First-principles data

La8Ni2Ir [C2/m] / r²SCAN / total DOS at the Fermi energy calculated with SOC: 0.91 per eV per atom / cohesive energy with SOC: 4.48 eV/atom
Sr3Lu2Fe2Nb2As2N6S [Immm] / r2SCAN+DMFT at 600 K with a fixed double counting, paramagnetic / paramagnetic DMFT band gap: 0.0 eV / largest DMFT instantaneous local moment m_inst along the spin quantisation axis: 2.33 μ_B / largest PM-state long-lived site magnetic moment along one axis calculated with DMFT: 1.51 μ_B
AsSe2 [C2/m] / r2SCAN+rVV10 / elastic stiffness C44: 3.8 GPa / elastic stiffness C55: 9.2 GPa / elastic stiffness C66: 25.6 GPa / elastic stiffness C15: 3.7 GPa / elastic stiffness C25: -2.0 GPa / elastic stiffness C35: -1.6 GPa
LaYAs2 [P4/mmm] / r2SCAN+rVV10 / volume per atom: 27.1 Å³/atom
antifluorite Rh2As / r²SCAN / r2SCAN resistivity of a square wire of width 8 nm at 300 K, including any spin-orbit correction: 17.9 μΩ-cm / electron momentum relaxation time at 300 K (Drude model): 27.1 fs / phonon-limited resistivity at 77 K from the Ziman formula (r2SCAN, including any spin-orbit correction): 0.68 μΩ-cm / ħω_p (r²SCAN): 6.31 eV / temperature coefficient of the phonon-limited resistivity at 300 K (r2SCAN, with any spin-orbit correction): 0.364 % per K / resistivity anisotropy ρ_max/ρ_min (r2SCAN, with any spin-orbit correction): 1.00
Cd2BeSeTe2 [Imm2] / PET-OMAD-S (machine-learned potential) / volume per atom: 27.8 Å³/atom
MnOCl3 [P4_2/mnm] / r2SCAN+U+rVV10 / net magnetization: 0.40 μB per atom
WMo3S8 [P-6m2], applied [1-100]–[0001] shear of +3.38% / rVV10 / theoretical electronic band gap: 0.81 eV
NaTlF4 [P3_121] / r²SCAN (remark: signs depend on the cell's orientation) / linear electro-optic coefficient r11: -0.06 pm/V / linear electro-optic coefficient r41: 0.05 pm/V
SrZnO2 [Pnma], O vacancy, site 4c at 0.05 0.25 0.74 / DD-RSH-CAM (remark: further charges may be stable) / no-phonon line energy for hole trapping by the defect in charge state +1: 3.29 eV / relaxation energy for hole capture in charge state +1: 1.20 eV / mean phonon energy Eph for capture of a hole by the +1 charge state: 44 meV / lower limit of the Huang-Rhys parameter for hole capture at q = +1: 27.0 / classical hole capture barrier (q = +1): 0.90 eV / vertical emission energy for radiative hole capture by the +1 state: 2.08 eV
BaPd2Bi3 [R-3m], neutral H at an interstitial site, 24-atom simulation cell, with respect to the elemental phases / r2SCAN+SOC (remark: doubtful: it includes the strain energy of another functional's geometry) / energy of formation: 1.46 eV
CdGa4As4S [R3m], (11-20) surface / r2SCAN+rVV10 / γ_surf: 0.78 J/m2
TiNb12In3 [Pmmm] / r²SCAN / Ti 3d electron count per atom (filled states): 2.7 / EF-referenced center of mass of the occupied Ti 3d partial DOS: -1.24 eV / Nb 4d electron count per atom (filled states): 4.3 / EF-referenced center of mass of the occupied Nb 4d partial DOS: -1.71 eV / In 5s electron count per atom (filled states): 1.0 / EF-referenced center of mass of the occupied In 5s partial DOS: -6.47 eV
Fr2MoO2S2 [C2/c] / r2SCAN+rVV10 / energy above the hull (EAH): 0.0 meV atom⁻¹ / theoretical density: 5.23 g/cm^3 / ΔEf with SOC: -1.720 eV/atom
Ti2O(PO4)2 [P-1], at 300 K / r²SCAN / isochoric volumetric heat capacity: 1.76 MJ/(m³ K)
RbNb2PS10 [Pc], at 300 K / r²SCAN / lattice thermal conductivity (κl) along [100]: 0.30 W/(m K) / phonon thermal conductivity along b: 0.25 W/(m K) / κL,c: 1.1 W/(m K)